When LaRuSi3 (I4mm) is calculated with r2SCAN, the ΔEf is -0.73 eV/atom. We ran r2SCAN on Ag2Hg3S4 (I222) and found that its ΔEf is -0.16 eV/atom. We ran r²SCAN+rVV10 on zincblende MgTe and found that its ΔEf is -1.03 eV/atom. Experimentally, MgTe (phase not stated) has a formation enthalpy of -50 kcal/mol (298 K). When FePTe (P2_1/c) is calculated with r2SCAN, the ΔEf is -0.23 eV/atom. When Te6BrCl2 (Cm) is calculated with r²SCAN+rVV10, the ΔEf is -0.27 eV/atom. We ran r²SCAN+rVV10 on MgAl2Te4 (P-42m) and found that its ΔEf is -0.67 eV/atom. When GaNH2 (P-3m1) is calculated with r²SCAN+rVV10, the ΔEf is -0.32 eV/atom. We ran r2SCAN on Ca5Ni9Sn2B2 (P-6m2) and found that its ΔEf is -0.34 eV/atom. We ran LAK on SrCaSn2O6 (I-42m) (remark: doubtful: it includes the strain energy of another functional's geometry) and found that its ΔEf is -2.53 eV/atom. We ran PBEsol on PdCuCd2 (Fm-3m) and found that its ΔEf is -0.18 eV/atom. We ran PET-OMat-S (machine-learned potential) on Al3Ga3As2Sb4 (Pc) (SL with (m, n) = (2, 2)) and found that its ΔEf is -0.20 eV/atom. When ZnGeN2 (R-3m) is calculated with PBEsol, the ΔEf is 0.06 eV/atom. When RbMnO2 (I-42d) is calculated with r²SCAN+rVV10, the ΔEf is -1.89 eV/atom. When Rb2CoMnO4 (I-4) is calculated with r²SCAN+U, the ΔEf is -1.61 eV/atom. When SrPd2As2 (I4/mmm) is calculated with PBEsol, the ΔEf is -0.80 eV/atom. We ran PBEsol on HTaO3 (R-3c) and found that its ΔEf is -2.10 eV/atom. When Ga2InN3 (P3m1) is calculated with PBEsol, the ΔEf is -0.35 eV/atom. When Cs2LiCr3F10 (C2/m) is calculated with r²SCAN+U, the ΔEf is -2.96 eV/atom. When NbCu (I4_1/amd) is calculated with PET-MAD-S 1.6 (machine-learned potential), the ΔEf is 0.25 eV/atom. We ran PET-OMAD-S (machine-learned potential) on V3CB2 (Amm2) and found that its ΔEf is -0.37 eV/atom. When Pd2AlSi (Fm-3m) is calculated with PBEsol, the ΔEf is -0.64 eV/atom. When In2AlGaP3As (Pm) is calculated with LDA (remark: doubtful: it includes the strain energy of another functional's geometry), the ΔEf is -0.30 eV/atom. When silica sodalite (SiO2) (Im-3m) is calculated with PBE, the ΔEf is -2.77 eV/atom. As measured, SiO2 (phase not stated) has a formation enthalpy of -3.147 eV/atom (298 K, crystalline). When CaCu2Sb2 (P-3m1) is calculated with PBE, the ΔEf is -0.28 eV/atom. We ran r²SCAN+rVV10 on NaAg3I4 (P-43m) and found that its ΔEf is -0.51 eV/atom. When Cs2MgI2Br2 (Pnma) is calculated with r²SCAN+rVV10, the ΔEf is -1.73 eV/atom. When K2NiO3 (Pnma) is calculated with r²SCAN+U, the ΔEf is -1.24 eV/atom. When HfTiN2 (P-6m2) is calculated with LDA (remark: doubtful: it includes the strain energy of another functional's geometry), the ΔEf is -2.31 eV/atom. We ran BLYP on IrCu (R-3m) (remark: doubtful: it includes the strain energy of another functional's geometry) and found that its ΔEf is 0.11 eV/atom. When ZrNbSi2 (R-3m) is calculated with PBEsol+SOC (remark: doubtful: it includes the strain energy of another functional's geometry), the ΔEf is -0.52 eV/atom. We ran r2SCAN on TlBiP2S6 (P2_1) and found that its ΔEf is -0.43 eV/atom. We ran r2SCAN on Zn3P2F2 (P-3m1) and found that its ΔEf is -1.02 eV/atom.